Calculated properties

crystal	symmetry	case	theory	remark	surface ionization energy [eV]
Cd1 F16 Mg3 V4 (100) surface	Cmmm, No. 65	-	r2SCAN+U	-	4.52
Ge3 Si1 (100) surface	P-4m2, No. 115	terminated by 2 Ge over GeSi, from the bulk band edges	r2SCAN	-	4.81
Ba2 Hf1 S4 (001) surface	I4/mmm, No. 139	-	r2SCAN+rVV10	-	4.71
ZnB₄O₇ (zinc tetraborate)	Cmcm, No. 63	(110)-oriented surface, terminated by BO over 3 O, from the bulk band edges	r2SCAN	-	7.44
Ba1 O6 Ta1 V1 (110) surface	Pmc2₁, No. 26	-	r2SCAN+rVV10	-	7.37
Mg1 Se5 Zn4 (10-10) surface	P3m1, No. 156	terminated by Zn₅Se₅ over Mg₂Zn₃Se₅, from the bulk band edges	HSE06	-	6.51
B2 Ga2 In1 P5 (11-20) surface	R3m, No. 160	film thickness 7.3 Å	HSE06	-	5.54
Ag1 Al1 Mg2 Te4 (001) surface	I-42m, No. 121	terminated by a half-occupied layer of Mg over 2 Te, from the bulk band edges	HSE06	-	6.83
Al1 Ba1 Ga1 Te4 (100) surface	P4/nbm, No. 125	film thickness 12.6 Å	r2SCAN	-	5.63
Cu1 Gd3 O6 (1-10) surface	P-1, No. 2	-	r2SCAN	-	5.89
C₄H₂₀MnN₄O₁₈V₆ (010) surface	P-1, No. 2	terminated by O over H and OH₂, from the bulk band edges	r2SCAN+U+rVV10	-	6.21
stillwellite-type strontium borophosphate (21-30) surface	-	terminated by O (out of SrPO) over O, SrP (out of Sr₂BP₂O₂), O (out of 3 O), O (out of BO₂), O (out of SrPO), O, SrBP (out of Sr₂BP₂O₂), BO₂ (out of BO₃), O, 3 O, O, BO (out of BO₂) and SrPO, from the bulk band edges	r2SCAN	-	7.27
Cs4 O3 Pb1 (001) surface	P2₁, No. 4	terminated by Cs over 2 Cs, from the bulk band edges	HSE06	The ionisation energy lies outside the usual range, so it may be wrong	2.02
K₂SnCl₆ (potassium hexachlorostannate(IV))	P2₁/c, No. 14	(10-2)-oriented surface, terminated by Cl over KCl, from the bulk band edges	r2SCAN+rVV10	-	7.43
NaLa2OsO6	P21/c	(010) surface, ending in O over O, from the bulk band edges	r2SCAN	-	4.70
double perovskite LiLa₂ReO₆ (001) surface	-	terminated by La₂O₂ over 2 O, from the bulk band edges	HSE06	-	3.11